First-principles data

Crystal & Space group & Theory & Result \\
\hline
monoclinic V$_3$IBr$_7$ & Cm, monoclinic & r2SCAN+U+rVV10 & volume of the conventional unit cell 618.0 Å³; number of formula units Z 2 \\
hexagonal Ni$_2$AlSi & P6$_3$/mmc, hexagonal & r²SCAN & volume of the conventional unit cell (Z = 2) 95.92 Å³ \\